Computed values

With HSE06, we obtain for ScZrV2O6 (P1, triclinic) a computed band gap of 1.71 eV. With B3LYP, we obtain for NaBH4 (P42/nmc) a computed band gap of 8.16 eV.